| formula | space group | case | theory | remark | result |
|---|---|---|---|---|---|
| C$_4$H$_{13}$NO$_6$P$_2$Zn | P$\bar{1}$ | - | r2SCAN+rVV10 | - | m$_e$* 1.10 m_0 |
| RbTlPuF$_6$ | P$\bar{3}$1c | - | r2SCAN shifted to the HSE06 gap | - | optical absorption edge at 1 μm⁻¹ (direct transitions only) 3.95 eV; calculated E$_{onset}$ − E$_g$ 0.08 eV; optical absorption edge at 10 μm⁻¹ (direct transitions only) 6.14 eV; optical absorption coefficient for vertical transitions at a wavelength of 589 nm 0.00 per μm; η$_{max}$ of an ideal 0.5 μm thick solar cell (direct transitions only) 0.0 % |
| C$_{26}$H$_{19}$N$_3$O$_6$ | C2 | - | r2SCAN+rVV10 | - | m$_e$* 5.80 m_0 |
| hexagonal dicobalt germanide | P6$_3$/mmc | (11$\bar{2}$0) face | r²SCAN | perhaps lowered by a distortion | surface energy σ 1.4 J/m2 |
| Bi$_3$InTe$_4$ | Pm | - | r2SCAN with spin-orbit coupling | - | r2SCAN mean spin splitting at E$_F$ 27 meV |
| Ba$_2$CuAu$_3$Bi$_4$ | P$\bar{4}$m2 | - | r2SCAN+rVV10 | - | interband contribution to ε$_2$ at 3 eV 12; interband contribution to ε$_2$ at 5 eV 6.9 |
| CaCo2As2 | I4/mmm | - | r²SCAN | - | Ca root mean square displacement (1D RMSD) at 0 K 0.051 Å; Co root mean square displacement (1D RMSD) at 0 K 0.042 Å; As root mean square displacement (1D RMSD) at 0 K 0.039 Å |
| thortveitite-type scandium digermanate | - | - | CAM-B3LYP | - | calculated band gap E$_g$ 9.6 eV |
| CsTl$_2$WCl$_8$ | P2/m | - | r2SCAN+U+rVV10 | - | mean atomic volume 31 Å³/atom |
| C6H16I2N2Pt | C2/c | - | r2SCAN+rVV10 | - | n(N 2p) per atom summed over filled states 3.1; occupied N 2p band center relative to the valence band maximum -5.82 eV; n(H 1s) per atom summed over filled states 0.7; occupied H 1s band center relative to the valence band maximum -5.64 eV; n(Pt 5d) per atom summed over filled states 8.8; occupied Pt 5d band center relative to the valence band maximum -1.55 eV |
| Bi$_2$Ge$_3$O$_9$ | P6$_3$/m | (0001)-plane biaxial strain: +1% | PBEsol | - | energy relative to the unstrained structure 0.694 meV/atom; average in-plane stress (tensile positive) 0.992 GPa |
| Be$_3$ZnS$_3$Te | Pm | - | PBEsol | - | reciprocal of the direction-averaged inverse hole effective mass 0.329 m_0; median energy of optical transitions 6.053 eV |
| La$_2$MgNi$_3$Ga$_4$ | P$\bar{4}$m2 | - | r²SCAN | - | CIELAB lightness L* 78; a* 6; b* value 4; CIELAB chroma C* 7 |
| orthorhombic CdZn₃SeTeS₂ | Amm2, no. 38 | - | r²SCAN | - | m$_e$* 0.15 m_0 |
| Sc$_5$Al | Cmmm | - | r²SCAN | - | formation energy from the elements -0.1 eV atom⁻¹ |
| ZrN (zirconium(III) nitride) | P$\bar{6}$2m | - | PBEsol | - | softest optical mode frequency at q = 0 (negative if unstable) 143.9 cm^-1 |